cubic BaMoO3(100) grown on hexagonal PtSn(10-10), coincidence cell 2 / r2SCAN+rVV10 / work of separation (WoS): 1.31 J/m² / smallest cross-interface atomic separation: 2.21 Å / ΔΦ (BaMoO3 relative to PtSn): -1.14 eV
cubic CuI(100) grown on tetragonal AuBr(001) / r2SCAN+rVV10 / work of separation (WoS): 0.220 J/m² / smallest cross-interface atomic separation: 2.67 Å / interfacial dipole: 1.24 eV